DFT results

At the DFT-r2SCAN level, YbCo5P3 in Pnma shows an ytterbium site moment of 0.30 Bohr magnetons.

At the r²SCAN+U level, Na2NpGeO6 in P4_2/m shows a neptunium site moment of 0.85 Bohr magnetons.

According to r²SCAN+rVV10, BaUI6 in Cc has a uranium site moment of 2.08 Bohr magnetons.

At the DFT-r2SCAN level, ZnMnAlS4 in Imma shows a manganese site moment of 3.77 Bohr magnetons.

According to DFT-r2SCAN, Co3NiN in Pm-3m has a cobalt site moment of 1.61 Bohr magnetons, a nickel site moment of 0.78 Bohr magnetons and a nitrogen site moment of 0.14 Bohr magnetons.

At the r²SCAN+rVV10 level, Rb3Y3PuS8 in R-3m shows a plutonium site moment of 4.00 Bohr magnetons.

At the DFT-r2SCAN level, Fe15Co in Pm-3m shows a cobalt site moment of 1.92 Bohr magnetons.

According to r²SCAN+rVV10, NaAg3VSe4 in P-43m has a vanadium site moment of 1.22 Bohr magnetons and a selenium site moment of -0.05 Bohr magnetons.